Simulation summary

Formula  Symmetry  System  Functional  Result  experiment
RaGe₂Br₆  P4/mmm  -  r2SCAN+rVV10 with independent particles and r2SCAN+rVV10's gap, where absorption reaches 1 per μm  photon energy at which absorption reaches 1 per μm 0.96 eV  -
1T-HfSe₂  P3̄m1  ε_[112̄0] = +0.8%, uniaxial  PET-MAD-S 1.6+D3(BJ) (machine-learned potential)  lowest optical phonon at the zone centre (negative if imaginary) 111.0 cm⁻¹  -
ZrPtGe  F4̄3m  +2% (111) biaxial strain  PBE0@PBE  calculated smallest direct gap 2.908 eV  -
BN  F4̄3m  -  HSE06@PBE  calculated band gap 5.86 eV  band gap 6.0 eV (cubic, uncertainty 0.5 eV, X-ray emission spectra)